Computed values

SrCr2SnO6 (R3, No. 146) by r2SCAN+U and HSE06 => highest polar longitudinal frequency 729 cm-1
LaIrAs (P63/mmc, No. 194) by r2SCAN => plasma frequency 4.45 eV, rms Fermi velocity 4.15 ×10⁵ m/s, resistivity times mean free path 11.8 ×10⁻¹⁶ Ω m², lowest plasma frequency 3.15 eV, highest plasma frequency 4.98 eV, resistivity times mean free path along best axis 10.2 ×10⁻¹⁶ Ω m²
Ba6NO3F2 (C2/m, No. 12) by PBEsol => elastic Debye temperature 273.1 K
tetragonal HgCdTe2(100) [zincblende (110)]/monoclinic SrNb2O6(010) stack by r2SCAN+rVV10 with HSE06 band edges => valence offset (film less substrate) 3.19 eV, conduction offset (film less substrate) -0.89 eV
Sr3Sc2Si3O12 (Ia-3d, No. 230) by r2SCAN0 => electronic permittivity 3.07, lowest optical vibration at Γ 96 cm⁻¹, highest vibration at Γ, with the longitudinal shift 997 cm⁻¹
Cd2ScSbO6 (R3, No. 146) by Boltzmann equation in r2SCAN => share of the lattice thermal conductivity that is tunnelling between modes at 300 K by the Boltzmann equation in r2SCAN 8.53 %, ratio of the best direction's lattice thermal conductivity to the worst's at 300 K by the Boltzmann equation in r2SCAN 1.04, lattice thermal conductivity in r2SCAN at 300 K in the worst direction 4.36 W/(m K), mean width of the phonons, as a share of their frequency, at 300 K by the Boltzmann equation in r2SCAN 3.23 %, mean lattice thermal conductivity at 300 K by the Boltzmann equation in r2SCAN 4.48 W/(m K)
Hg4Zn2S3Te3 (P3m1, No. 156), external pressure of 4.5 GPa by B3LYP => calculated smallest direct gap 0.597 eV
lithium vanadyl phosphate (LiVO(PO4)) (Pnma, No. 62) by r2SCAN+U => volume 10.5 Å³/atom
Cd4CuO5 (R3m, No. 160), external pressure of 8 GPa by PBEsol => density of states within about 0.2 eV of the Fermi level 0.350 states/eV per atom, spin polarisation near the Fermi level -44.11 %, largest spin moment on one atom 0.342 μB
Ag2CuGaS4 (I-4, No. 82) by r2SCAN => shear modulus 13.3 GPa, Young's modulus 37.5 GPa, Poisson ratio 0.41, density 4.81 g/cm³, hydrostatic bulk modulus 72.1 GPa, universal anisotropy index 2.2
LaSc2Cu (P4/mmm, No. 123) by r2SCAN => electrons per atom (filled shells, Cu 3d) 9.7, band centre from the Fermi level (filled shells, Cu 3d) -3.42 eV
BaAg2Si2 (I4/mmm, No. 139), +2% biaxial strain in (110), no Poisson relaxation by PET-OMat-S (machine-learned potential) => lowest optical phonon at the zone centre (negative if imaginary) 62.41 cm⁻¹
Ca2Ge3O8 (C2/m), interstitial Ge by r2SCAN with HSE06 band edges (remark: further charges may be stable) => transition level above valence band (+4/+2) 2.89 eV, transition level below conduction band (+4/+2) 2.17 eV, transition level above valence band (+2/+1) 3.48 eV, transition level below conduction band (+2/+1) 1.58 eV
Mg2Mn3O8 (C2/m, No. 12) by r2SCAN+U and HSE06 => highest polar longitudinal frequency 759 cm-1
PdCu3Au2 (Cmmm) by r2SCAN => nearest neighbours (Pd–Cu) 2.61 Å, nearest neighbours (Cu–Au) 2.64 Å
Rh3InBi2 (P6/mmm, No. 191) by rev-vdW-DF2 => formation energy -0.09 eV/atom
MgCrSF5 (P-1, No. 2) by r2SCAN+U => bulk over shear modulus 1.56, longitudinal sound speed 5.61 km/s, transverse sound speed 3.30 km/s, mean sound speed 3.65 km/s, Debye temperature 456 K, minimum lattice thermal conductivity 1.2 W/(m K)
K2NbO2F3 (Pnma, No. 62) by HSE06 => calculated band gap 4.75 eV
Ca2Ni3PtAs4 (P-4m2, No. 115) by r2SCAN => states at the Fermi level per eV per atom of its element (Ca 3d) 0.24, states at the Fermi level per eV per atom of its element (Ni 3d) 0.65, states at the Fermi level per eV per atom of its element (Pt 5d) 0.56, states at the Fermi level per eV per atom of its element (As 4s) 0.050, states at the Fermi level per eV per atom of its element (As 4p) 0.37
AgZnVO4 (I-4), +0.8% biaxial strain in the (100) plane by PBEsol (remark: without LO-TO splitting) => highest zone-center phonon frequency 826 cm-1
CaLa4As5 (Immm, No. 71) by r2SCAN+rVV10 => field gradient Vzz (Ca) -0.29 ×10²¹ V/m², field gradient's asymmetry (Ca) 0.86, quadrupole coupling size (Ca) 0.287 MHz, highest NQR line (Ca) 0.057 MHz
Al2GeS (I-42d) by PBEsol => transverse speed of sound in a polycrystal 3.277 km/s, elastic Debye temperature 388.9 K
NiRh3Ga2 (P4/mmm) by r2SCAN => formation energy -0.49 eV/atom
ordered Ta0.75Nb0.25V2 (P3m1, No. 156) by r2SCAN => mean interband ε2 from 800 to 2500 nm 49